First-principles data

Ca4La2As3O2 [I4/mmm] / r2SCAN / energy above hull: 28 meV/atom / cohesive energy: 4.91 eV/atom / states at Fermi level: 0.29 per eV per atom / unenhanced Sommerfeld coefficient: 7.5 mJ/(mol K²) / density: 4.54 g/cm³
ZrTi$_5$Fe$_6$ [Cmmm] / r2SCAN / energy above hull: 58 meV/atom / cohesive energy: 4.92 eV/atom / states at Fermi level: 0.19 per eV per atom / unenhanced Sommerfeld coefficient: 5.3 mJ/(mol K²) / density: 6.98 g/cm³
AgP$_2$ [C2/m] / r2SCAN / energy above hull: 84 meV/atom / cohesive energy: 3.18 eV/atom / states at Fermi level: 0.05 per eV per atom / unenhanced Sommerfeld coefficient: 0.36 mJ/(mol K²) / density: 5.15 g/cm³; vs measured: AgP2 (P21/c): density 5.01 g/cm³
SmPtAl [Pnma] / r2SCAN (remark: 4f levels left out) / energy above hull: 0.0 meV/atom / states at Fermi level: 0.56 per eV per atom / unenhanced Sommerfeld coefficient: 3.96 mJ/(mol K²) / density: 10.14 g/cm³ / formation energy with spin-orbit coupling: -1.182 eV/atom
Y$_3$Ru$_3$Zn$_8$ [Immm] / r2SCAN / energy above hull: 23 meV/atom / cohesive energy: 3.41 eV/atom / states at Fermi level: 0.47 per eV per atom / unenhanced Sommerfeld coefficient: 15.7 mJ/(mol K²) / density: 7.55 g/cm³
Ni$_3$B [P2$_1$/m] / r2SCAN / energy above hull: 87 meV/atom / cohesive energy: 5.19 eV/atom / states at Fermi level: 0.55 per eV per atom / unenhanced Sommerfeld coefficient: 5.20 mJ/(mol K²) / density: 8.33 g/cm³; vs measured: Ni3B (Pnma): Sommerfeld coefficient 11.2 mJ/(mol K²) (single crystal); Ni3B (orthorhombic, Pnma): density 8.2 g/cm³ (theoretical density from lattice)
Lu$_2$Ni$_2$Al [Immm] / r2SCAN / energy above hull: 0.0 meV/atom / cohesive energy: 4.89 eV/atom / states at Fermi level: 0.52 per eV per atom / unenhanced Sommerfeld coefficient: 6.15 mJ/(mol K²) / density: 9.39 g/cm³
Sr$_2$CaZn$_4$Ga$_3$ [P-4m2] / r2SCAN / energy above hull: 100 meV/atom / cohesive energy: 2.34 eV/atom / states at Fermi level: 0.52 per eV per atom / unenhanced Sommerfeld coefficient: 12.2 mJ/(mol K²) / density: 5.05 g/cm³